Computed values

| crystal | symmetry | functional | result |
|---|---|---|---|
| ordered Fr2PdSb0.25As0.75 | Imm2 | DFT (PBEsol) | cell volume 1206 Å³; number of atoms in the cell 32; volume per atom 37.67 Å³ |
| CdHfSi2O7 | C2 | DFT (PBE) | unit cell volume (22 atoms) 276.4 Å³ |
| Zr2TiCo2Si3 | Cmc21 | hybrid DFT (HSE06) | unit-cell volume (Z = 4) 467.8 Å³ |
| LaSbO4 (lanthanum orthoantimonate) | I41/a | DFT (r2SCAN) | cell volume (24 atoms) 345.0 Å³ |